CsRbAuAs (Ama2); r2SCAN+rVV10; unit-cell volume (Z = 4): 540.3 Å³
Cs3GaNb4W4O24 (P1); r2SCAN+U; conventional cell volume: 569.5 Å³; number of atoms in the cell: 36
zinc-blende CdS; LDA; unit cell volume: 193.4 Å³; number of formula units Z: 4
Gd2TaSnC2 (P63/mmc); r2SCAN; unit cell volume (Z = 2): 213.7 Å³
PbSe2 (Pa-3); PBEsol; unit cell volume (Z = 4): 364.6 Å³; volume per atom: 30.39 Å³
Co3MnFeSe4 (P-42m); r2SCAN; volume of the unit cell: 175.0 Å³; number of formula units Z: 1
PbCl4 (P-43m); r2SCAN+rVV10; unit cell volume: 148.4 Å³; number of formula units Z: 1
TlLuTe2 (P63/mmc); LDA; unit cell volume (8 atoms): 247.3 Å³
SrAg3Al2 (P6/mmm); r2SCAN; cell volume: 123.9 Å³; number of formula units Z: 1; volume per atom: 20.66 Å³
Sr2ZrMoO6 (P21/c); r2SCAN+U; conventional cell volume: 267.8 Å³; number of atoms in the cell: 20; volume per atom: 13.39 Å³
Ta4NiGa (I422); r2SCAN; cell volume: 193.6 Å³; number of formula units Z: 2
SrAg4 (Fmmm); PBEsol; volume of the unit cell (20 atoms): 446.9 Å³
Zr2Mo3Ge4 (P21/c); r2SCAN; cell volume V (Z = 2): 299.0 Å³
ScZr2Si3 (P21/m); PBE; unit cell volume (12 atoms): 214.4 Å³; volume per atom: 17.87 Å³
LaNi5 (P6/mmm); LDA; unit cell volume: 79.26 Å³; number of formula units Z: 1
RbClF6 (R-3); HSE06; unit cell volume (hexagonal axes, 24 atoms): 389.3 Å³; volume per atom: 16.22 Å³
Cu3MgFe2O8 (R-3m); r2SCAN+U; cell volume (hexagonal axes): 428.0 Å³; number of atoms in the cell: 42; volume per atom: 10.19 Å³
Al4As2Se3 (Imm2); r2SCAN+rVV10; conventional cell volume (18 atoms): 431.6 Å³
W5SiN6 (P3m1); r2SCAN; unit-cell volume: 134.9 Å³; number of formula units Z: 1
CaYHg2 (Fm-3m); PBEsol; unit cell volume (16 atoms): 398.1 Å³
BaSrRhSi (R3m); PBEsol; unit cell volume (hexagonal axes, Z = 3): 391.6 Å³; volume per atom: 32.63 Å³
Na5H4F (C2/m); PBEsol; unit cell volume (20 atoms): 268.4 Å³; volume per atom: 13.42 Å³
MgMnS2 (P2221); r2SCAN; conventional cell volume: 280.0 Å³; number of formula units Z: 4
VCr2 (Fd-3m); HSEsol; cell volume: 283.1 Å³; number of atoms in the cell: 24